DFT results

Al9O3N7 [No. 160]
functional: r2SCAN meta-GGA
magnetic moment: 0.00 μB/formula unit

TlPaO4 [No. 125]
functional: DFT (PBEsol)
total magnetic moment per formula unit: 0.00 μB

CrCo2Cu [No. 166]
functional: DFT (PBE)
remark: another spin order may be lower
magnetic moment: 0.58 μB/formula unit

RbCoO2 [No. 62]
functional: r²SCAN+U
total spin moment per formula unit: 0.00 μB